Computed values

| Formula | Space group | Method | Result |
|---|---|---|---|
| TiTa8 | I4/mmm | DFT-PBEsol | volume of the conventional unit cell (Z = 2) 315.0 Å³; volume per atom 17.50 Å³ |
| half-Heusler YNiBi | F-43m | DFT-PBEsol | unit cell volume (12 atoms) 260.9 Å³ |
| BaAlSn3 | Cm | DFT-r2SCAN | cell volume V 622.4 Å³; number of formula units Z 4; volume per atom 31.12 Å³ |
| Mg2GeTe2Se2 | C2 | r2SCAN+rVV10 | volume of the conventional unit cell 410.6 Å³; number of formula units Z 2 |
| Bi2In4SeTe8 | Cm | PBE+D3(BJ) | unit cell volume 925.3 Å³; number of atoms in the cell 30 |
| CsNiAsO4 | R-3 | r2SCAN+U | volume of the unit cell (hexagonal axes, Z = 6) 693.8 Å³ |
| In4BrCl3 | Cm | DFT-r2SCAN | volume of the conventional unit cell 487.3 Å³; number of formula units Z 2; volume per atom 30.46 Å³ |
| TaPd2 | I4/mmm | PET-OMAD-S (machine-learned potential) | unit cell volume 92.97 Å³; number of atoms in the cell 6 |